DFT results

r²SCAN+U, from the elastic constants run on NaCuO₂ (C2/m) finished: longitudinal sound speed of a polycrystal = 5.33 km/s, shear sound speed of a polycrystal = 2.95 km/s, Debye temperature from the elastic constants = 388 K
r²SCAN+rVV10, from the elastic constants run on Sc25Pt4Au21Sn21Sb4 (R3m) finished: longitudinal sound speed of a polycrystal = 4.43 km/s, shear sound speed of a polycrystal = 2.42 km/s, Debye temperature from the elastic constants = 285 K